orthorhombic Mn1 Se4 Sr1 Ti1 [No. 74] was studied in GGA-PBEsol (remark: another spin order may be lower), where its net moment per formula unit equals 5.00 μB. Within r2SCAN+rVV10, rhombohedral Cd1 Pb1 Se2 [No. 166] is found to have a total spin moment of 0.00 μB/formula unit. tetragonal Fe1 Ni1 Si1 V1 [No. 119] was studied in GGA-PBE, where its total spin moment per formula unit equals 0.00 μB. tetragonal Co1 Mn2 O4 [No. 88] was studied in r2SCAN+rVV10, where its net moment equals 5.00 μB/formula unit. Within r²SCAN, tetragonal B2 Cr1 Mn5 Mo2 [No. 127] is found to have a net moment per formula unit of 0.74 μB. triclinic Mn2 Na1 O9 Si3 [No. 2] was studied in PBE+U (remark: another spin order may be lower), where its net moment equals 9.0 μB per formula unit. Within r2SCAN+rVV10, tetragonal Cd1 Hg2 [No. 139] is found to have a net moment of 0.00 μB/formula unit. Within PBEsol+SOC, orthorhombic Co1 Fe1 Pd1 V1 [No. 47] (remark: doubtful; another spin order may be lower) is found to have a net magnetic moment of 1.83 μB per formula unit. Within HSE, cubic Ni7 Rh1 [No. 225] is found to have a net moment per formula unit of 7.57 μB. Th2Os2In [P4/mbm] was studied in r²SCAN, where its magnetic moment equals 0.00 μB/formula unit. Ca2MnO3 [Immm] was studied in WC, where its net moment equals 0.00 μB per formula unit. monoclinic Br1 Ir1 Se1 [No. 12] was studied in r2SCAN+rVV10, where its net moment equals 0.00 μB per formula unit. Within r²SCAN, monoclinic Nb2 Np1 O8 [No. 12] is found to have a total spin moment of 0.00 μB per formula unit. Within HSE, Co2CrS4 [P-42m] (remark: doubtful; another spin order may be lower) is found to have a total spin moment of 4.00 μB/formula unit. Within r²SCAN, orthorhombic Li1 Pd1 Sr3 [No. 62] is found to have a magnetic moment per formula unit of 0.00 μB. tetragonal Cl5 Co1 Cs2 F1 [No. 107] was studied in LDA+U (remark: another spin order may be lower), where its magnetic moment equals 3.00 μB/formula unit. Within r²SCAN, hexagonal Rh3 Y1 [No. 194] is found to have a total spin moment of 0.00 μB per formula unit. tetragonal Li2 O4 Sn1 Sr1 [No. 121] was studied in r2SCAN+rVV10, where its net moment per formula unit equals 0.00 μB. rhombohedral In2 N4 Sr1 Zr1 [No. 160] was studied in r²SCAN, where its total spin moment equals 0.00 μB/formula unit. orthorhombic In1 Rb3 Sb2 [No. 72] was studied in r2SCAN+rVV10, where its magnetic moment equals 0.00 μB per formula unit. Within r2SCAN+U, MnVO4 [Cmcm] is found to have a net magnetic moment of 0.00 μB per formula unit. Within r2SCAN+rVV10, tetragonal Ba2 O1 [No. 129] is found to have a net moment per formula unit of 0.00 μB. Within GGA-PBEsol, tetragonal Al1 Fe1 Mn2 [No. 123] (remark: another spin order may be lower) is found to have a total spin moment of 5.37 μB/formula unit. Within r²SCAN, cubic Al3 Cu1 Pt4 [No. 229] is found to have a total magnetic moment per formula unit of 0.00 μB. orthorhombic Ca1 Mn2 O6 Y1 [No. 26] was studied in r2SCAN+U, where its magnetic moment equals 7.0 μB per formula unit. tetragonal Cr1 Hf2 Rh1 [No. 123] was studied in MGGAC, where its net magnetic moment equals 1.11 μB/formula unit. Within r2SCAN+rVV10, orthorhombic Cl3 Ge1 Na1 [No. 19] is found to have a magnetic moment of 0.00 μB per formula unit. Within PBE+U, triclinic Fe2 O18 P6 Rb1 [No. 2] (remark: another spin order may be lower) is found to have a net magnetic moment per formula unit of 1.00 μB. Within GGA-PBE, monoclinic Ba4 Bi2 S1 [No. 14] is found to have a magnetic moment of 0.00 μB/formula unit. MnTe [Fm-3m] was studied in GGA-PBEsol (remark: not the ground state), where its net moment per formula unit equals 4.23 μB. Within r²SCAN, tetragonal Ag2 Ba1 K1 Te4 [No. 107] is found to have a magnetic moment per formula unit of 0.00 μB. Cu2ZnGeSe4 [I-4] was studied in r2SCAN+rVV10, where its total spin moment equals 0.00 μB/formula unit.